Computed values

crystal; symmetry; method; calculated density [g cm⁻³]; average nearest-neighbor distance [Å]; lattice parameter a [Å]; c-axis lattice parameter [Å]; average Se-site bond length (6 nearest neighbors) [Å]
Sn2AsSe; R-3m; PBEsol; 6.602; 2.883; 4.083; 20.45; 2.963